First-principles data

PET-OMAD-S (machine-learned potential) run on LaAl2BO6 in R32 finished: unit cell volume (hexagonal axes) = 305.6 Å³, number of formula units Z = 3